{"compound": "Na6BP(PO4)2", "space_group": "Imm2", "method": "r2SCAN+rVV10", "cell volume (Z = 8) [Å³]": 1971}
{"compound": "CsH2P", "space_group": "Amm2", "method": "GGA-PBEsol", "unit-cell volume (Z = 2) [Å³]": 166.2}
{"compound": "Al", "space_group": "Cmcm", "method": "rVV10", "unit cell volume (4 atoms) [Å³]": 70.73}
{"compound": "Cu2AsF", "space_group": "P-4m2", "method": "PBE+D3(BJ)", "remark": "doubtful: it relaxed to a cell whose proportions differ from the given one's by over 8%", "unit cell volume (4 atoms) [Å³]": 58.88}
{"compound": "NiCN2", "space_group": "P-6m2", "method": "BEEF-vdW", "volume of the unit cell (Z = 2) [Å³]": 81.42}
{"compound": "Al7Si16AsO48", "space_group": "P1", "method": "r2SCAN+rVV10", "unit-cell volume (Z = 1) [Å³]": 850.3}
{"compound": "NbNiCuAl", "space_group": "F-43m", "method": "PET-OMAD-S (machine-learned potential)", "unit cell volume [Å³]": 214.2, "number of formula units Z": 4, "volume per atom [Å³]": 13.39}
{"compound": "In3Ga3Al2P8", "space_group": "C2", "method": "PET-OMat-S (machine-learned potential)", "unit cell volume [Å³]": 729.0, "number of formula units Z": 2}